Simulation summary

| Crystal | Space group | Functional | Result |
|---|---|---|---|
| zinc-blende mercury telluride | - | PET-OMat-S+D3(BJ) (machine-learned potential) | cell volume V 281.4 Å³; number of formula units Z 4; volume per atom 35.18 Å³ |
| orthorhombic CaAuAs | Cmcm, no. 63 | PBEsol | cell volume V 261.2 Å³; number of formula units Z 4; volume per atom 21.77 Å³ |
| rhombohedral TaNbO₄ | R3m, no. 160 | r²SCAN+D3(BJ) | cell volume V (hexagonal axes) 221.3 Å³; number of atoms in the cell 18 |
| triclinic Cu₂GaAlSe₂S₂ | P1, no. 1 | PET-OMat-S (machine-learned potential) | cell volume V (8 atoms) 164.4 Å³ |
| hexagonal NaAu₆Ga₄ | P6̄m2, no. 187 | r2SCAN | cell volume V (11 atoms) 202.7 Å³ |
| cubic Ta₃Nb | Fm3̄m, no. 225 | r2SCAN | cell volume V (16 atoms) 288.8 Å³ |
| trigonal Hf₂ZrVSe₈ | P3̄m1, no. 164 | PBE+D3(BJ) | cell volume V (12 atoms) 274.8 Å³ |
| hexagonal Y₃IrNi₂Al₃ | P6̄2m, no. 189 | OFR2 | cell volume V 164.2 Å³; number of atoms in the cell 9 |
| orthorhombic ZrSc₂Pt₃Cd₃ | Amm2, no. 38 | r2SCAN | cell volume V 346.2 Å³; number of atoms in the cell 18; volume per atom 19.23 Å³ |
| Zr2Si | I4/mcm | r²SCAN+SOC | cell volume V 232.8 Å³; number of atoms in the cell 12 |
| orthorhombic Nb₃Al₅ | Pmmm, no. 47 | PBEsol | cell volume V (8 atoms) 128.2 Å³; volume per atom 16.03 Å³ |
| orthorhombic FrK₃F₄ | Cmmm, no. 65 | PBEsol | cell volume V 340.0 Å³; number of formula units Z 2; volume per atom 21.25 Å³ |